Computed values

We ran DFT (r2SCAN) on K3LiNp2O6 in C2/m, #12 and found that its energy above the convex hull is 40 meV atom⁻¹, its cohesive energy (E_coh) is 5.13 eV/atom, its density is 5.95 g/cc and its E_form (SOC) is -2.645 eV/atom.